PdLaF6 [Fm-3m] / DFT-HSE06 / theoretical energy band gap 2.1 eV
HgMgS2 [R-3m] / DFT-HSE06 / theoretical smallest valence-to-conduction band gap at the same k-point 3.090 eV